Calculated properties

formula & space group & method & volume of the unit cell (8 atoms) [Å³] \\
\hline
WMo & Imma & DFT (PBEsol) & 124.0 \\